DFT results

Within r2SCAN+U, CdNiCo3O8 (space group R-3m, No. 166) (remark: the magnetic order is undecided) is found to have a net spin moment of 0.08 μB/atom.
Th3AlN (space group Cmcm, No. 63) was studied in r2SCAN, where its net spin moment equals 0.00 μB/atom.
Within r2SCAN, LaSmSb (space group I4/mmm, No. 139) (remark: 4f moments left out) is found to have a net spin moment of 0.12 μB/atom.
Within r2SCAN, Pd2CdZn (space group Cmmm, No. 65) is found to have a net spin moment of 0.00 μB/atom.
Within PBE, SrHgGe (space group P6_3mc, No. 186) is found to have a net spin moment of 0.00 μB/atom.
MnV2O7 (space group P2_1/m, No. 11) was studied in r2SCAN+U (remark: the magnetic order is undecided), where its net spin moment equals 0.30 μB/atom.
Lu6MnPb2 (space group P-62m, No. 189) was studied in r2SCAN, where its net spin moment equals 0.02 μB/atom.
Within r2SCAN+rVV10, Co2O2(OH)2·H2O (space group P1, No. 1) is found to have a net spin moment of 0.00 μB/atom.
SrTh4Co3Ni (space group Pmmn, No. 59) was studied in r2SCAN+rVV10, where its net spin moment equals 0.00 μB/atom.
Within r2SCAN, CuGaSi2As4 (space group I-42m, No. 121) is found to have a net spin moment of 0.00 μB/atom.
Within r2SCAN, BiAsO3 (space group P41) is found to have a net spin moment of 0.00 μB/atom.
LiBaBiTe (space group I4/mmm, No. 139) was studied in r2SCAN+rVV10, where its net spin moment equals 0.00 μB/atom.
CoAl(BO3)2 (space group R-3) was studied in r2SCAN+U, where its net spin moment equals 0.00 μB/atom.
Within r2SCAN, RaGa2 (space group P6/mmm) is found to have a net spin moment of 0.00 μB/atom.
breyite (monocalcium silicate) was studied in r2SCAN, where its net spin moment equals 0.00 μB/atom.
PtXeF8 (space group P-1) was studied in r2SCAN, where its net spin moment equals 0.00 μB/atom.
Within r2SCAN+rVV10, BiPtI (space group R-3m, No. 166) is found to have a net spin moment of 0.00 μB/atom.
Within r2SCAN+rVV10, PbGeS3 (space group P21/c) is found to have a net spin moment of 0.00 μB/atom.
Within r2SCAN, Ba2Mn2GeAs3 (space group Pm, No. 6) is found to have a net spin moment of 0.00 μB/atom.
RbBi2F7 (space group P1, No. 1) was studied in r2SCAN, where its net spin moment equals 0.00 μB/atom.
Within r2SCAN+rVV10, hydrogen fluoride (space group Cmcm, No. 63) is found to have a net spin moment of 0.00 μB/atom.
Ga3Te4Cl (space group P2_1/m, No. 11) was studied in r2SCAN+rVV10, where its net spin moment equals 0.00 μB/atom.
ScRe (space group Pm-3m) was studied in r2SCAN, where its net spin moment equals 0.00 μB/atom.
V2Si2O9 (space group P-3m1, No. 164) was studied in PBE, where its net spin moment equals 0.00 μB/atom.